Computed values

compound & space group & method & calculated electronic band gap [eV] \\
\hline
Ba1 Cd2 O3 & Immm, no. 71 & HSE06 & 1.56 \\